| formula | symmetry | case | method | electronic specific-heat coefficient γ [mJ/(mol K²)] |
|---|---|---|---|---|
| TiPtNiZn | I-4m2 | (100) surface, 3.8 Å film | PBEsol+DMFT | 6.172 |
| LaPdPtGe2 | C2 | - | PBEsol+DMFT | 5.395 |
| NaMoCl6 | R-3 | +1% uniaxial strain along [0001] | PBEsol+DMFT | 51.368 |
| ScTiIrNi | F-43m | (110) surface, 6.6 Å film | PBEsol+DMFT | 12.352 |
| Gd2CoAl4Si2 | I4/mmm | - | PBEsol+DMFT | 5.706 |
| Ta2NbSi6 | C222 | - | PBEsol+DMFT | 7.929 |
| Sc2CoRh3Sn2 | Fmmm | +1.5% uniaxial strain along [100] | PBEsol+DMFT | 12.128 |
| Cu3Co | Pmmm | - | PBEsol+DMFT | 39.544 |